{"compound": "intermetallic Ti2Rh3Sn2", "space_group": "R3m", "method": "r2SCAN", "remark": "metallic, and in good metals electrons carry most of the heat", "Pugh's ratio B/G": 7.21, "longitudinal speed of sound [km/s]": 4.78, "shear sound velocity [km/s]": 1.63, "v_m [km/s]": 1.86, "Debye temperature [K]": 215, "minimum phonon thermal conductivity [W m⁻¹ K⁻¹]": 0.67}
{"compound": "intermetallic Ba8In2Sn", "space_group": "C2/m", "method": "r2SCAN", "remark": "metallic, and in good metals electrons carry most of the heat", "Pugh's ratio B/G": 1.63, "longitudinal speed of sound [km/s]": 2.40, "shear sound velocity [km/s]": 1.39, "v_m [km/s]": 1.55, "Debye temperature [K]": 128, "minimum phonon thermal conductivity [W m⁻¹ K⁻¹]": 0.22}